Al₂CuNi₃Ti₂ in P4̄m2 by r²SCAN+rVV10 → cell volume V (Z = 1) 100.8 Å³
MgAl2CS2 in P-3m1 by r²SCAN+rVV10 → cell volume V (6 atoms) 93.36 Å³
N₄PuV₄ in I4/m by r2SCAN → cell volume V (Z = 2) 193.0 Å³
Hg₃Se₄Zn in Amm2 by SOGGA11 → cell volume V (16 atoms) 486.7 Å³
D019 Co₃W by PBEsol → cell volume V (8 atoms) 89.07 Å³, volume per atom 11.13 Å³
B₂Li₃Mg₂Ti₂ in P6̄m2 by r2SCAN → cell volume V (Z = 1) 148.3 Å³, volume per atom 16.48 Å³
Be₂MgTe₃ in Cc by r²SCAN+rVV10 → cell volume V (24 atoms) 619.2 Å³
Ca₃F₈Pb in Pm3̄m by rMS-RPBEl → cell volume V (12 atoms) 184.9 Å³, volume per atom 15.41 Å³
Ge₄I₂Te₃ in P3̄m1 by r²SCAN+rVV10 → cell volume V (9 atoms) 263.3 Å³
AlInRh₂ in Fm3̄m by r²SCAN+rVV10 → cell volume V 236.6 Å³, number of atoms in the cell 16
Fe2Ni in P-3m1 by EAM (force field) → cell volume V (Z = 2) 69.88 Å³
AuCaGeLi in F4̄3m by PBEsol → cell volume V (Z = 4) 289.4 Å³
AuCl in P4₂/ncm by r²SCAN+rVV10 → cell volume V 389.3 Å³, number of formula units Z 8
SnO2 in P6322 by r²SCAN-L → cell volume V 285.5 Å³, number of atoms in the cell 12
GaMg₂O₆Pt in R3 by r2SCAN → cell volume V (hexagonal axes, Z = 3) 306.6 Å³
TaW₃ in R3̄m by r2SCAN → cell volume V (hexagonal axes) 195.6 Å³, number of formula units Z 3